First-principles data

With GGA-PBEsol, we obtain for wurtzite GaSb a unit cell volume (Z = 2) of 114.0 Å³.
Calculations on B19 RhMo with LDA yield a cell volume V of 55.95 Å³, a number of formula units Z of 2 and a volume per atom of 13.99 Å³.
With r²SCAN, we obtain for Sc3AlSi2 (space group Cmcm) a cell volume (24 atoms) of 456.7 Å³.
Calculations on NpF3 (space group P63/m) with GGA-PBEsol yield a unit cell volume of 124.0 Å³ and a number of formula units Z of 2.
With r2SCAN0, we obtain for Sn₈Sr₇BaF₄₈ (space group Fm3̄m, #225) a unit cell volume of 5384 Å³ and a number of formula units Z of 4.
Calculations on Nb4Al3 (space group P6/mmm) with GGA-PBEsol yield a cell volume of 115.1 Å³ and a number of atoms in the cell of 7.
Calculations on Sn5S2Te3 (space group Cm) with HSE yield a conventional cell volume of 592.8 Å³, a number of formula units Z of 2 and a volume per atom of 29.64 Å³.
Calculations on FeB-type LaSi (space group Pnma) with BEEF-vdW yield a volume of the conventional unit cell (Z = 4) of 205.1 Å³.